PbSe$_2$ (lead diselenide) in I4/mcm / HSE06+SOC / undoped Seebeck coefficient with scattering by density of states (300 K): 17 μV/K / undoped Seebeck coefficient with scattering by density of states (600 K): -15 μV/K / undoped Seebeck coefficient with scattering by density of states (900 K): -37 μV/K
Ca$_2$Bi$_2$O$_2$S$_3$ in C2/m / HSE06+SOC / undoped Seebeck coefficient with scattering by density of states (900 K): 415 μV/K
YAg2SbS4 in P2/m / r²SCAN+SOC (remark: The undoped crystal's own electrons and holes change the coefficient by 10 μV/K or more up to 10¹⁸ per cm³ at 600 K and up to 10¹⁹ at 900 K, and the second set's often at heavier doping and lower temperature too. Those values hang on the gap, and on giving electrons and holes the same relaxation time. r2SCAN usually makes a gap too narrow. HSE06 gives these bands a gap of 0.79 eV) / undoped Seebeck coefficient with scattering by density of states (300 K): 139 μV/K / undoped Seebeck coefficient with scattering by density of states (600 K): 28 μV/K / undoped Seebeck coefficient with scattering by density of states (900 K): -29 μV/K
V$_2$WO$_8$ in Cm / r²SCAN+SOC / undoped Seebeck coefficient with scattering by density of states (900 K): -545 μV/K
TeSe$_3$O in P1 / HSE06+SOC / undoped Seebeck coefficient with scattering by density of states (900 K): -262 μV/K
CuAu-I GaAlAs$_2$ / HSE06+SOC / undoped Seebeck coefficient with scattering by density of states (900 K): -806 μV/K
orthorhombic zinc monoantimonide in Pbca / r²SCAN+SOC (remark: The undoped crystal's own electrons and holes change the coefficient by 10 μV/K or more up to 10¹⁹ per cm³ at 600 K and up to 10¹⁹ at 900 K, and the second set's often at heavier doping and lower temperature too. Those values, of which some even have their sign reversed, hang on the gap, and on giving electrons and holes the same relaxation time. r2SCAN usually makes a gap too narrow. HSE06 gives these bands a gap of 0.57 eV) / undoped Seebeck coefficient with scattering by density of states (300 K): 185 μV/K / undoped Seebeck coefficient with scattering by density of states (600 K): 127 μV/K / undoped Seebeck coefficient with scattering by density of states (900 K): 109 μV/K
BaCdSbF in P4/nmm / r²SCAN+SOC (remark: The undoped crystal's own electrons and holes change the coefficient by 10 μV/K or more up to 10¹⁹ per cm³ at 600 K and up to 10¹⁹ at 900 K, and the second set's often at heavier doping and lower temperature too. Those values, of which some even have their sign reversed, hang on the gap, and on giving electrons and holes the same relaxation time. r2SCAN usually makes a gap too narrow. HSE06 gives these bands a gap of 0.65 eV) / undoped Seebeck coefficient with scattering by density of states (300 K): -528 μV/K / undoped Seebeck coefficient with scattering by density of states (600 K): -311 μV/K / undoped Seebeck coefficient with scattering by density of states (900 K): -243 μV/K